Simulation summary

Pb3Se5Sn3Te (P3m1, #156) by DFT-LDA (remark: doubtful: it includes the strain energy of another functional's geometry) => heat of formation -0.47 eV/atom
ordered Hf0.25Ti0.75N (Cmmm, #65) by r²SCAN => centroid of the Hf-projected phonon DOS 156 cm^-1, centroid of the Ti-projected phonon DOS 235 cm^-1, centroid of the N-projected phonon DOS 521 cm^-1